{"formula": "Ge₁₆Si₁₁P₆Se₆₇ glass", "xc": "r²SCAN+rVV10", "remark": "a learned potential made the glass", "phonon entropy at 300 K [k_B per atom]": 4.52, "zero point energy E_ZP [meV/atom]": 33.6}
{"formula": "In₈Se₅₆S₃₆ glass", "xc": "r²SCAN+rVV10", "remark": "a learned potential made the glass", "phonon entropy at 300 K [k_B per atom]": 4.85, "zero point energy E_ZP [meV/atom]": 30.3}
{"formula": "Ge₂₉S₇₁ glass", "xc": "r²SCAN+rVV10", "remark": "a learned potential made the glass", "phonon entropy at 300 K [k_B per atom]": 3.68, "zero point energy E_ZP [meV/atom]": 43.4}
{"formula": "amorphous Fe82P18", "xc": "DFT (r2SCAN)", "remark": "a learned potential made the glass; some cells are partly ordered", "phonon entropy at 300 K [k_B per atom]": 3.43, "zero point energy E_ZP [meV/atom]": 39.6}
{"formula": "amorphous Sb16Te57S27", "xc": "r²SCAN+rVV10", "remark": "a learned potential made the glass", "phonon entropy at 300 K [k_B per atom]": 5.54, "zero point energy E_ZP [meV/atom]": 22.7}
{"formula": "non-crystalline Co₆₃W₁₀B₂₇", "xc": "DFT (r2SCAN)", "remark": "a learned potential made the glass", "phonon entropy at 300 K [k_B per atom]": 2.93, "zero point energy E_ZP [meV/atom]": 52.2}
{"formula": "68.4TiO₂·15HfO₂·7Nb₂O₅·9.6SiO₂ glass", "xc": "r²SCAN+rVV10", "remark": "a learned potential made the glass", "phonon entropy at 300 K [k_B per atom]": 2.09, "zero point energy E_ZP [meV/atom]": 76.2}
{"formula": "amorphous Zr36Hf35La29 oxide", "xc": "r²SCAN+rVV10", "remark": "a learned potential made the glass", "phonon entropy at 300 K [k_B per atom]": 2.60, "zero point energy E_ZP [meV/atom]": 62.3}
{"formula": "36.1Al₂O₃·31.9Y₂O₃·31.9HfO₂ glass", "xc": "r²SCAN+rVV10", "remark": "a learned potential made the glass", "phonon entropy at 300 K [k_B per atom]": 2.16, "zero point energy E_ZP [meV/atom]": 74.2}
{"formula": "Sb₄₀Te₂₄S₃₆ glass", "xc": "r²SCAN+rVV10", "remark": "a learned potential made the glass", "phonon entropy at 300 K [k_B per atom]": 5.14, "zero point energy E_ZP [meV/atom]": 25.5}
{"formula": "amorphous Al52Si35Hf13 oxynitride with 50% N", "xc": "r²SCAN+rVV10", "remark": "a learned potential made the glass", "phonon entropy at 300 K [k_B per atom]": 1.59, "zero point energy E_ZP [meV/atom]": 95.2}
{"formula": "amorphous Sb20Si13Te35Se32", "xc": "r²SCAN+rVV10", "remark": "a learned potential made the glass", "phonon entropy at 300 K [k_B per atom]": 5.30, "zero point energy E_ZP [meV/atom]": 25.8}